DFT results

ScZrSe$_{3}$ [C2/m, No. 12]
functional: r2SCAN
average Bader charge of Sc: 1.73 e
average Bader charge of Zr: 1.91 e
average Bader charge of Se: -1.21 e

LaNiRhIn [Pmma, No. 51]
functional: r2SCAN
average Bader charge of La: 1.40 e
average Bader charge of Ni: -0.40 e
average Bader charge of Rh: -0.74 e
average Bader charge of In: -0.26 e

W$_{3}$MoSe$_{4}$S$_{4}$ [P3m1, No. 156]
functional: r2SCAN+rVV10
average Bader charge of W: 1.37 e
average Bader charge of Mo: 1.03 e
average Bader charge of Se: -0.54 e
average Bader charge of S: -0.74 e

TlAg$_{2}$AsSe$_{4}$ [I222, No. 23]
functional: r2SCAN+rVV10
average Bader charge of Tl: 0.59 e
average Bader charge of Ag: 0.34 e
average Bader charge of As: 0.64 e
average Bader charge of Se: -0.48 e

Rb3YF6 [I4/mmm]
functional: r2SCAN
average Bader charge of Rb: 0.92 e
average Bader charge of Y: 2.36 e
average Bader charge of F: -0.85 e

C$_{6}$H$_{8}$FeN$_{4}$O$_{3}$ [P$\bar{1}$, No. 2]
functional: r2SCAN+rVV10
average Bader charge of Fe: 1.04 e
average Bader charge of C: 0.53 e
average Bader charge of O: -0.73 e
average Bader charge of N: -0.67 e
average Bader charge of H: 0.08 e

Na4Sc3NpS8 [R-3m]
functional: r2SCAN
average Bader charge of Na: 0.86 e
average Bader charge of Sc: 1.88 e
average Bader charge of Np: 1.88 e
average Bader charge of S: -1.37 e

PdAu4Zn3 [I4/mmm]
functional: r2SCAN
average Bader charge of Pd: -0.12 e
average Bader charge of Au: -0.43 e
average Bader charge of Zn: 0.61 e

K$_{8}$In$_{11}$ [R$\bar{3}$c, No. 167]
functional: r2SCAN
average Bader charge of K: 0.74 e
average Bader charge of In: -0.54 e

Ni$_{2}$S [C2/c, No. 15]
functional: r2SCAN
average Bader charge of Ni: 0.34 e
average Bader charge of S: -0.67 e

ordered Cs$_{0.4}$Na$_{0.6}$H [C2/m, No. 12]
functional: r2SCAN
average Bader charge of Cs: 0.75 e
average Bader charge of Na: 0.82 e
average Bader charge of H: -0.79 e

CaZnBi [C2/m, No. 12]
functional: r2SCAN+rVV10
average Bader charge of Ca: 1.38 e
average Bader charge of Zn: -0.15 e
average Bader charge of Bi: -1.23 e

Rb4CrS4 [P42/nmc]
functional: r2SCAN+rVV10
average Bader charge of Rb: 0.81 e
average Bader charge of Cr: 1.38 e
average Bader charge of S: -1.15 e

Sc$_{8}$C$_{3}$NS$_{3}$ [R$\bar{3}$m, No. 166]
functional: r2SCAN
average Bader charge of Sc: 1.68 e
average Bader charge of C: -2.24 e
average Bader charge of N: -1.91 e
average Bader charge of S: -1.49 e

CoNiGa3 [Imma]
functional: r2SCAN
average Bader charge of Co: -0.39 e
average Bader charge of Ni: -0.48 e
average Bader charge of Ga: 0.29 e

Co3Te2Se2 [C2/m]
functional: r2SCAN
average Bader charge of Co: 0.41 e
average Bader charge of Te: -0.16 e
average Bader charge of Se: -0.45 e

La$_{3}$IrAg$_{2}$ [Cmmm, No. 65]
functional: r2SCAN
average Bader charge of La: 1.32 e
average Bader charge of Ir: -1.92 e
average Bader charge of Ag: -1.02 e

SrAu$_{4}$Te [F$\bar{4}$3m, No. 216]
functional: r2SCAN
average Bader charge of Sr: 1.48 e
average Bader charge of Au: -0.27 e
average Bader charge of Te: -0.38 e

Cs$_{7}$Au$_{4}$F [C2/m, No. 12]
functional: r2SCAN
average Bader charge of Cs: 0.70 e
average Bader charge of Au: -0.97 e
average Bader charge of F: -0.90 e

YScGa$_{6}$ [P$\bar{6}$m2, No. 187]
functional: r2SCAN
average Bader charge of Y: 1.54 e
average Bader charge of Sc: 1.49 e
average Bader charge of Ga: -0.50 e

Tl$_{2}$MnBr$_{3}$Cl [Immm, No. 71]
functional: r2SCAN+U+rVV10
average Bader charge of Tl: 0.74 e
average Bader charge of Mn: 1.39 e
average Bader charge of Br: -0.70 e
average Bader charge of Cl: -0.76 e

TeSe [I4/mmm, No. 139]
functional: r2SCAN+rVV10
average Bader charge of Te: 0.37 e
average Bader charge of Se: -0.37 e

Ba$_{3}$Ca$_{2}$Au$_{4}$ [C2/m, No. 12]
functional: r2SCAN
average Bader charge of Ba: 1.18 e
average Bader charge of Ca: 1.27 e
average Bader charge of Au: -1.52 e

Sr$_{5}$SiSb$_{2}$ [Pnma, No. 62]
functional: r2SCAN+rVV10
average Bader charge of Sr: 1.33 e
average Bader charge of Si: -2.45 e
average Bader charge of Sb: -2.09 e

NbNiPd$_{2}$ [Pmmn, No. 59]
functional: r2SCAN
average Bader charge of Nb: 1.44 e
average Bader charge of Ni: -0.25 e
average Bader charge of Pd: -0.59 e

LaCe$_{2}$O$_{4}$I [P4/mmm, No. 123]
functional: r2SCAN+U
average Bader charge of La: 2.16 e
average Bader charge of Ce: 2.01 e
average Bader charge of O: -1.35 e
average Bader charge of I: -0.79 e

Rb3KLi2Bi2 [P3m1]
functional: r2SCAN+rVV10
average Bader charge of Rb: 0.67 e
average Bader charge of K: 0.71 e
average Bader charge of Li: 0.86 e
average Bader charge of Bi: -2.22 e

Eu$_{2}$Re$_{6}$S$_{11}$ [R$\bar{3}$c, No. 167]
functional: r2SCAN
average Bader charge of Eu: 1.56 e
average Bader charge of Re: 0.98 e
average Bader charge of S: -0.82 e

C$_{13}$H$_{11}$CuN$_{3}$O$_{2}$S [P$\bar{1}$, No. 2]
functional: r2SCAN+rVV10
average Bader charge of Cu: 1.19 e
average Bader charge of C: 0.20 e
average Bader charge of O: -1.20 e
average Bader charge of N: -1.35 e
average Bader charge of H: 0.23 e
average Bader charge of S: 0.12 e

CuPtSe$_{4}$ [P2/m, No. 10]
functional: r2SCAN
average Bader charge of Cu: 0.50 e
average Bader charge of Pt: 0.14 e
average Bader charge of Se: -0.16 e

C30H28N4 [P-1]
functional: r2SCAN+rVV10
average Bader charge of C: 0.13 e
average Bader charge of H: 0.04 e
average Bader charge of N: -1.27 e

Ca$_{3}$LaSb$_{3}$ [P2$_{1}$3, No. 198]
functional: r2SCAN+rVV10
average Bader charge of Ca: 1.39 e
average Bader charge of La: 1.51 e
average Bader charge of Sb: -1.90 e